Computed values

formula, symmetry, functional, average Bader charge of Y [e], average Bader charge of Ir [e], average Bader charge of In [e]
orthorhombic In1 Ir2 Y6, Immm, r2SCAN, 1.24, -2.60, -2.23